* Sr3GeN3 (space group R-3), (10-11) surface, ending in Sr over N, from the bulk band edges: r2SCAN surface ionization energy 2.18 eV
* Mn4OF6 (space group P42/nmc), (100) surface, ending in Mn2OF2 over 2 F, from the bulk band edges: r2SCAN+U surface ionization energy 5.28 eV
* TmSeO3Cl (space group Pnma), (010) surface, 6.9 Å film: HSE06 surface ionization energy 8.19 eV
* ZnCa3O4(210) slab (space group P4/mmm), top layer Ca2O2, then CaZnO2, from the bulk band edges: r2SCAN surface ionization energy 3.56 eV